FeIr2 (P-3m1), spins up-up-down; BEEF-vdW (remark: doubtful); energy relative to the FM-initialized state: 30.25 meV per Fe atom